First-principles data

CsNiP in P-1, #2
functional: r2SCAN+rVV10
formation enthalpy: -0.53 eV per atom

tr3-calcium disilicide, mobile holes (h⁺)
functional: r2SCAN+SOC
remark: The undoped crystal's own electrons and holes change the coefficient by 10 μV/K or more up to 10²⁰ per cm³ at 300 K, up to 10²¹ at 600 K and up to 10²¹ at 900 K, and the second set's often at heavier doping and lower temperature too. Those values, of which some even have their sign reversed, hang on the overlap, and on giving electrons and holes the same relaxation time. r2SCAN can close a real gap
thermoelectric power at 900 K and a carrier density of 1e+18 cm⁻³: -61 uV/K
thermoelectric power at 900 K and a carrier density of 1e+19 cm⁻³: -61 uV/K
thermoelectric power at 900 K and a carrier density of 1e+20 cm⁻³: -58 uV/K
thermoelectric power at 900 K and a carrier density of 1e+21 cm⁻³: -1 uV/K